Computed values

Crystal; Symmetry; System; Theory; Np IS vs. NpAl₂ [mm/s]
monoclinic K₂NpSnCl₈; P2/m; 237Np Mössbauer effect; r²SCAN; -4
orthorhombic KRhNp₂S₄; Cmcm; 237Np Mössbauer effect; r²SCAN; 16
orthorhombic KPdNpSe₃; Cmcm; 237Np Mössbauer effect; r2SCAN+rVV10; 3
Tl3Cd2NpSe6; C2/m; 237Np Mössbauer spectrum; r2SCAN+rVV10; -11